Simulation summary

## C5H13ClN2O (P2_1, #4)
r2SCAN+rVV10 results
electron density-of-states effective mass: 11 m_0
conduction-band effective DOS at 300 K: 9.2e+20 per cm³
energy separation between the two lowest conduction bands: 0.00 eV
hole eff. mass: 11 m_0
valence band DOS mass: 15 m_0
effective density of states at the valence band edge at 300 K: 1.5e+21 per cm³

## TlBS2 (R-3m, #166)
DFT-r2SCAN results
Tl-projected ⟨ω_ph⟩: 41 cm-1
B-projected ⟨ω_ph⟩: 593 cm-1
S-projected ⟨ω_ph⟩: 273 cm-1